DFT results

CsAlC2S6 [R-3] was studied in GGA-PBEsol, where its volume of the unit cell (hexagonal axes, 30 atoms) equals 710.9 Å³. Within r²SCAN, PtZrGe [P6_3mc, No. 186] is found to have a volume of the unit cell of 108.0 Å³ and a number of formula units Z of 2.